First-principles data

Compound  Symmetry  Theory  Vibrational entropy at 50 K [J/(mol K)]  Vibrational entropy at 100 K [J/(mol K)]  Vibrational entropy at 200 K [J/(mol K)]  Vibrational entropy at 298 K [J/(mol K)]  Vibrational entropy at 600 K [J/(mol K)]  Vibrational entropy at 1000 K [J/(mol K)]
Be2 S1 Te1  I-42d, tetragonal  DFT (r2SCAN)  6.0  21.6  54.4  82.8  143.6  192.4
Ca2 Hf1 O6 W1  P2<sub>1</sub>/c, monoclinic  r²SCAN+U  12  50  137  210  363  485
Ba1 Cr2 La2 O7  I4/mmm, tetragonal  r²SCAN+U  17  66  172  260  445  593
C14 Laves phase SmRu<sub>2</sub>  -  DFT (r2SCAN)  15.6  46.5  90.9  119.1  170.7  208.5
Co1 O6 Te1 Y1  P-31c, trigonal  r²SCAN+U  7.2  30.6  89.1  144.9  274.5  382.5
Co1 Mn1 O6 W1  P-31c, trigonal  r²SCAN+U  9.0  34.2  96.3  153.9  284.4  393.3
hexagonal nickel nitride (Ni3N)  -  DFT (r2SCAN)  5.2  24.8  65.2  96.0  158.8  208.4
krieselite (Al<sub>2</sub>GeO<sub>4</sub>F<sub>2</sub>)  -  DFT (r2SCAN)  2.7  18.0  69.3  122.4  247.5  354.6
Mg1 O4 Te1  P2/c, monoclinic  DFT (r2SCAN)  3.0  16.2  54.6  91.8  177.6  249.6
Rh1 Sn1 Ti1  Cm, monoclinic  DFT (r2SCAN)  7.8  29.7  68.4  95.7  146.1  183.9
Nb4 O5  P4<sub>2</sub>/nmc, tetragonal  DFT (r2SCAN)  4.5  27.0  93.6  154.8  290.7  400.5
gadolinium niobate (GdNbO4)  P2/c, monoclinic  DFT (r2SCAN)  7.2  28.2  76.8  118.2  207.6  280.2